Simulation summary

Within r2SCAN+rVV10, Sr3PdAs2 (space group Pnma) is found to have a unit-cell volume of 660.7 Å³ and a number of atoms in the cell of 24.

CdAl2O4 (space group Pnma) was studied in GGA-PBE, where its volume of the conventional unit cell equals 304.8 Å³, its number of atoms in the cell equals 28 and its volume per atom equals 10.88 Å³.

Within r2SCAN+U, Li₅Mn₁₁O₂₄ (space group C2/m, #12) is found to have a unit cell volume (Z = 2) of 827.2 Å³ and a volume per atom of 10.34 Å³.

MoBr₃ (space group R-3c, #167) was studied in HSE06+D3, where its cell volume V (hexagonal axes, Z = 6) equals 601.9 Å³.

Pb₂Si₄C₃Ge₃ (space group P3m1, #156) was studied in rev-vdW-DF2, where its unit cell volume equals 206.5 Å³ and its number of atoms in the cell equals 12.

Sr2NiMoO6 (space group I4/m) was studied in r2SCAN+rVV10, where its unit-cell volume equals 239.8 Å³, its number of atoms in the cell equals 20 and its volume per atom equals 11.99 Å³.

FrK2NbO4 (space group I-42m) was studied in PET-MAD-S 1.6 (machine-learned potential), where its cell volume (16 atoms) equals 354.5 Å³ and its volume per atom equals 22.16 Å³.

Within r²SCAN, Mg4SSe2Te (space group R3m) is found to have a cell volume V (hexagonal axes) of 649.5 Å³, a number of formula units Z of 3 and a volume per atom of 27.06 Å³.

Ta₂V₃Si (space group P6₃/mmc, #194) was studied in r²SCAN, where its unit cell volume equals 174.7 Å³, its number of atoms in the cell equals 12 and its volume per atom equals 14.56 Å³.

Within GGA-PBEsol, Fe₂Rh₃Cu (space group P-3m1, #164) is found to have a unit cell volume (Z = 2) of 153.5 Å³ and a volume per atom of 12.79 Å³.

Within bond-order (force field), ordered CdSe₀.₂Te₀.₈ (space group R3m, #160) is found to have a unit cell volume (hexagonal axes, 30 atoms) of 979.9 Å³.

ErAu2Sn (space group I4/mmm) was studied in GGA-PBEsol, where its unit cell volume (Z = 2) equals 165.8 Å³.

Within HSEsol, Ba₈CrRh₇F₄₀ (space group P-1, #2) is found to have a volume of the conventional unit cell (Z = 1) of 783.4 Å³ and a volume per atom of 13.99 Å³.

In₄Sn₄SbAs₃ (space group P-43m, #215) was studied in GGA-PBEsol, where its unit cell volume (12 atoms) equals 344.1 Å³ and its volume per atom equals 28.67 Å³.

cubic ZrN was studied in PET-OMATPES (a learned potential that was trained on r2SCAN), at its own relaxed structure and not DFT's, where its volume of the unit cell equals 96.56 Å³ and its number of atoms in the cell equals 8.

Within r²SCAN, Ni₆BP₂ (space group I4/mmm, #139) is found to have a volume of the conventional unit cell (Z = 2) of 196.6 Å³ and a volume per atom of 10.92 Å³.